Computed values

CaPb (P4/mmm) / PET-OMAD-S (machine-learned potential) / mean linear expansion coefficient α at 300 K: 15.80 ppm/°C / Grüneisen coefficient at a temperature of 300 K: 1.033 / C_P(T = 300 K): 49.44 J/(mol K) / entropy at 298.15 K: 93.46 J/(mol K) [experiment: standard entropy 80.8 J/(mol K) (298 K)]
AgRh3 (Pm-3m) / GGA-PBEsol / mean linear expansion coefficient α at 300 K: 10.25 ppm/°C / Grüneisen coefficient at a temperature of 300 K: 2.498 / C_P(T = 300 K): 102.04 J/(mol K) / entropy at 298.15 K: 141.12 J/(mol K)
PdPtAuH (I4mm), element: H / a learned potential, harmonic, on a structure that the potential relaxed and DFT didn't / upper edge divided by lower edge of the lowest-frequency gap in the phonon spectrum computed with a machine-learning force field (1 without a gap): 1.15 / zero-point vibrational energy (ZPVE) from a machine-learning interatomic potential: 46.7 meV per atom / vibrational contribution to the entropy at T = 298 K (ML potential): 133.6 J/(mol K) / MLIP-predicted mean hydrogen phonon frequency: 653 cm-1 / MLIP-predicted per-axis RMS thermal displacement of H atoms at 298 K: 0.223 Å
Al2SbP (P3m1) / PET-OMAD-S (machine-learned potential) / entropy at 298.15 K: 112.20 J/(mol K)